Simulation summary

- CaAu2SnSe4 (I222), n-type carriers: HSE06 with spin–orbit coupling thermopower at 600 K for a doping level of 1e+18 cm⁻³ -503 μV/K, thermopower at 600 K for a doping level of 1e+19 cm⁻³ -308 μV/K, thermopower at 600 K for a doping level of 1e+20 cm⁻³ -145 μV/K, thermopower at 600 K for a doping level of 1e+21 cm⁻³ -74 μV/K
- Nb2PdS6 (C2/m), n-type carriers: r2SCAN with spin–orbit coupling (remark: The undoped crystal's own electrons and holes change the coefficient by 10 μV/K or more up to 10²¹ per cm³ at 300 K, up to 10²¹ at 600 K and up to 10²¹ at 900 K, and the second set's often at heavier doping and lower temperature too. Those values hang on the overlap, and on giving electrons and holes the same relaxation time. r2SCAN can close a real gap. HSE06 gives these bands a gap of 0.01 eV) thermopower at 600 K for a doping level of 1e+18 cm⁻³ -21 μV/K, thermopower at 600 K for a doping level of 1e+19 cm⁻³ -21 μV/K, thermopower at 600 K for a doping level of 1e+20 cm⁻³ -22 μV/K, thermopower at 600 K for a doping level of 1e+21 cm⁻³ -19 μV/K
- PbFCl-type HoSF, n-type carriers: r2SCAN with spin–orbit coupling thermopower at 600 K for a doping level of 1e+18 cm⁻³ -475 μV/K, thermopower at 600 K for a doping level of 1e+19 cm⁻³ -280 μV/K, thermopower at 600 K for a doping level of 1e+20 cm⁻³ -110 μV/K
- zirconium diphosphide (Pnma), n-type carriers: r2SCAN with spin–orbit coupling (remark: The undoped crystal's own electrons and holes change the coefficient by 10 μV/K or more up to 10²¹ per cm³ at 300 K, up to 10²¹ at 600 K and up to 10²¹ at 900 K, and the second set's often at heavier doping and lower temperature too. Those values hang on the overlap, and on giving electrons and holes the same relaxation time. r2SCAN can close a real gap. HSE06 gives these bands no gap) thermopower at 600 K for a doping level of 1e+20 cm⁻³ -9 μV/K, thermopower at 600 K for a doping level of 1e+21 cm⁻³ -18 μV/K